Simulation summary

RPA, on RPBE's structures run on Zr2PbC MAX phase, (0001) facet, sites: 1 finished: RPA adsorption energy of H = -1.39 eV